Calculated properties

Formula & Space group & Theory & Result \\
\hline
AuCu6In & #187 & DFT (PBEsol) & cell volume V (Z = 1) 105.7 Å³ \\
AuCuNiSn & #25 & DFT (PBEsol) & volume of the conventional unit cell (8 atoms) 119.8 Å³ \\
K2Li3Sb & P3m1 & r2SCAN meta-GGA & conventional cell volume 429.5 Å³; number of formula units Z 2; volume per atom 35.79 Å³ \\
Cs5Co2O7 & #2 & r2SCAN+U & unit-cell volume 650.2 Å³; number of atoms in the cell 28 \\